Simulation summary

| Crystal | Symmetry | Method | Remark | Result |
|---|---|---|---|---|
| Zn4Hg4Se5S3 | P1 | Stillinger-Weber (force field) | - | conventional cell volume (16 atoms) 387.8 Å³ |
| roterbärite (BiPdCuSe3) | - | PET-OMat-S+D3(BJ) (machine-learned potential) | doubtful: it relaxed to a cell whose proportions differ from the given one's by over 8% | unit cell volume (Z = 4) 529.1 Å³ |
| RuSc3K4O8 | R-3m | r²SCAN | - | unit cell volume (hexagonal axes, 48 atoms) 641.3 Å³ |
| Sn2Nb | Fddd | PET-MAD-S 1.6 (machine-learned potential) | - | volume of the unit cell 1077 Å³; number of atoms in the cell 48; volume per atom 22.44 Å³ |
| AlPtSr2 | R3m | r²SCAN | - | volume of the unit cell (hexagonal axes, 12 atoms) 408.9 Å³; volume per atom 34.07 Å³ |
| Pd3Ni3Co2 | P2/m | SevenNet-l3i5 (machine-learned potential) | - | volume of the unit cell 101.7 Å³; number of atoms in the cell 8 |
| Fe2Ti4As3 | Amm2 | PET-OMat-S (machine-learned potential) | - | volume of the conventional unit cell 263.7 Å³; number of atoms in the cell 18 |
| Ga4Co5Mn4Ho | I4/mcm | GGA-PBE | - | conventional cell volume (Z = 4) 768.9 Å³ |
| ZnAuLaSb2 | P3m1 | AM05 | - | volume of the conventional unit cell (Z = 1) 136.8 Å³; volume per atom 27.37 Å³ |
| GaSbSeTe2 | Cm | r2SCAN+D3(BJ) | - | cell volume 610.8 Å³; number of atoms in the cell 20 |
| C16H10O5 | Pc | r2SCAN+rVV10 | - | unit cell volume (Z = 2) 597.1 Å³ |
| Rb2Mo3As3 | P-6m2 | r2SCAN+rVV10 | - | volume of the conventional unit cell 415.2 Å³; number of atoms in the cell 16 |
| Zn2Pb2BeTe5 | R3m | PET-OMat-S (machine-learned potential) | - | volume of the conventional unit cell (hexagonal axes, Z = 3) 1015 Å³ |
| AlY4Mg3 | P4/mmm | optB86b-vdW | - | volume of the conventional unit cell (Z = 1) 206.3 Å³ |
| Fe2O3 | R-3c | SevenNet-l3i5 (machine-learned potential) | - | unit cell volume (hexagonal axes) 318.1 Å³; number of atoms in the cell 30 |
| Sr6As2PI3 | C2/m | r2SCAN+rVV10 | - | volume of the unit cell (Z = 2) 839.5 Å³; volume per atom 34.98 Å³ |
| CuNb2 | I4/mcm | GGA-PBEsol | - | cell volume 187.8 Å³; number of atoms in the cell 12; volume per atom 15.65 Å³ |
| Cu2O5Se | C2/m | r²SCAN | - | volume of the unit cell (Z = 4) 408.3 Å³ |
| Cs3Rb3ZnF8 | R-3m | r²SCAN | - | conventional cell volume (hexagonal axes, Z = 3) 1074 Å³ |
| HfLaAs | P4/nmm | SCAN | - | cell volume 144.5 Å³; number of atoms in the cell 6; volume per atom 24.08 Å³ |
| TiVCo2Sb2 | I-42d | r²SCAN | - | unit cell volume 397.2 Å³; number of atoms in the cell 24; volume per atom 16.55 Å³ |
| GaRu3Y2 | R-3m | r²SCAN | - | conventional cell volume (hexagonal axes, 18 atoms) 322.6 Å³; volume per atom 17.92 Å³ |
| ZnCd2Te3 | I-4m2 | LAK | - | unit-cell volume (Z = 2) 420.1 Å³; volume per atom 35.01 Å³ |
| Al2Be3Si5C8 | R3m | r²SCAN | - | unit cell volume (hexagonal axes, 54 atoms) 521.6 Å³ |